First-principles data

Task: estimate the DFT (r2SCAN) result for Co₇NiSi₁₆ (space group Fm3̄m, No. 225).
Answer: share of the positive part of the expansion at 300 K that modes with a negative Grüneisen parameter cancel, by r2SCAN 0.00 %, mean linear thermal expansion at 300 K in the full quasi-harmonic approximation by r2SCAN 8.5 10⁻⁶/K and mismatch between 21 × 10⁻⁶/K and the mean linear thermal expansion at 300 K by r2SCAN 12.8 10⁻⁶/K

Task: estimate the DFT (r2SCAN) result for CuBe₃AlO₅ (space group P6₃mc, No. 186).
Answer: share of the positive part of the expansion at 300 K that modes with a negative Grüneisen parameter cancel, by r2SCAN 1 % and mean linear thermal expansion at 300 K in the full quasi-harmonic approximation by r2SCAN 5.3 10⁻⁶/K

Task: estimate the DFT (r2SCAN) result for MgAl2O4 spinel (space group Fd-3m).
Answer: share of the positive part of the expansion at 300 K that modes with a negative Grüneisen parameter cancel, by r2SCAN 2 %, mean linear thermal expansion at 300 K in the full quasi-harmonic approximation by r2SCAN 5.8 10⁻⁶/K and thermal pressure coefficient from 300 to 1000 K by r2SCAN 4.54 MPa/K
In the lab, it shows a linear thermal expansion coefficient of 9 10⁻⁶/K (spinel, mean value).

Task: estimate the DFT (r2SCAN) result for Sc₃AlSi₂ (space group Immm, No. 71).
Answer: share of the positive part of the expansion at 300 K that modes with a negative Grüneisen parameter cancel, by r2SCAN 0.00 % and mean linear thermal expansion at 300 K in the full quasi-harmonic approximation by r2SCAN 10.9 10⁻⁶/K